Simulation summary

compound  symmetry  method  remark  result
LaCu2Al  P63/mmc  PBEsol  -  unit-cell volume (8 atoms) 153.5 Å³
CuSi2  I4/mcm  r²SCAN  -  unit-cell volume (Z = 4) 163.8 Å³; volume per atom 13.65 Å³
ordered PdCoSi0.75Ge0.25  Pm, No. 6  r²SCAN  -  unit-cell volume (12 atoms) 152.5 Å³
SnTi  P6_3/mmc, No. 194  LAK  -  unit-cell volume 92.90 Å³; number of atoms in the cell 4; volume per atom 23.23 Å³
Os3WY2  P6_3/mmc, No. 194  PBE  -  unit-cell volume 222.8 Å³; number of atoms in the cell 12
Ba2WPN5  Pnma  r²SCAN  -  unit-cell volume (36 atoms) 652.3 Å³
Sc3AgAl3Ge2  P-62m  r²SCAN  -  unit-cell volume (9 atoms) 161.5 Å³
BaBiO2Cl  Cmcm  r2SCAN+rVV10  -  unit-cell volume (20 atoms) 430.2 Å³
Al3Co  P4/mmm, No. 123  PBEsol  -  unit-cell volume (4 atoms) 55.44 Å³
strontium pyrotantalate (Sr2Ta2O7)  Cmcm, No. 63  r²SCAN  -  unit-cell volume 616.4 Å³; number of atoms in the cell 44
hexagonal phosphoric anhydride  -  revTPSS  -  unit-cell volume (hexagonal axes, Z = 6) 1635 Å³
theta-tantalum(III) nitride  P-6m2, No. 187  revTPSS  -  unit-cell volume (Z = 1) 21.57 Å³; volume per atom 10.79 Å³
Sn4Al2Sr3  C2/m, No. 12  r²SCAN  -  unit-cell volume 534.9 Å³; number of atoms in the cell 18
In2YCsCl6  R3, No. 146  PBEsol  -  unit-cell volume (hexagonal axes) 1045 Å³; number of formula units Z 3; volume per atom 34.84 Å³
rock-salt chromium(III) nitride  Fm-3m, No. 225  optB86b-vdW  not the ground state  unit-cell volume 69.58 Å³; number of atoms in the cell 8
Bi3AgTe3S2  R3m, No. 160  PBE  -  unit-cell volume (hexagonal axes) 849.1 Å³; number of formula units Z 3
In2Nb5Ti  I4/mmm, No. 139  PET-OMAD-S (machine-learned potential)  -  unit-cell volume 291.8 Å³; number of formula units Z 2
AuCuAl2  P3m1  r²SCAN  -  unit-cell volume (4 atoms) 60.94 Å³
Ba2Ca4TiO8  I4/mmm  r²SCAN  -  unit-cell volume (30 atoms) 494.1 Å³; volume per atom 16.47 Å³
Al3Bi2P3S3  Pmm2, No. 25  N12  -  unit-cell volume 278.5 Å³; number of atoms in the cell 11
scandium zirconate (Sc4Zr3O12)  P-1, No. 2  r2SCAN+rVV10  -  unit-cell volume (38 atoms) 442.7 Å³
calcite calcium carbonate  -  r2SCAN+rVV10  -  unit-cell volume (hexagonal axes) 362.1 Å³; number of atoms in the cell 30
La3O4Br  P4/mmm, No. 123  SG4  -  unit-cell volume (Z = 1) 154.9 Å³
ordered Si0.375Ge0.625  P3m1, No. 156  SevenNet-l3i5 (machine-learned potential)  -  unit-cell volume (8 atoms) 179.8 Å³
potarite (HgPd)  -  r²SCAN  -  unit-cell volume 35.31 Å³; number of atoms in the cell 2; volume per atom 17.66 Å³
orthorhombic caesium lead bromide  -  r2SCAN0  -  unit-cell volume 806.4 Å³; number of atoms in the cell 20
PbZrO4  I4_1/a, No. 88  PET-OMat-S (machine-learned potential)  -  unit-cell volume 300.6 Å³; number of formula units Z 4
TaTiSrTl5Se8  P2, No. 3  r2SCAN+rVV10  -  unit-cell volume (Z = 1) 477.1 Å³
CdSc2Mg  Fm-3m, No. 225  SevenNet-l3i5 (machine-learned potential)  -  unit-cell volume 360.9 Å³; number of formula units Z 4
Si4H11Cl3  P1, No. 1  r2SCAN+D4  -  unit-cell volume 294.8 Å³; number of atoms in the cell 18
BaSbSe2F  P2_1/c, No. 14  rVV10  -  unit-cell volume (Z = 4) 553.9 Å³
Eu2O2Se  P-3m1, No. 164  r²SCAN  -  unit-cell volume (5 atoms) 93.20 Å³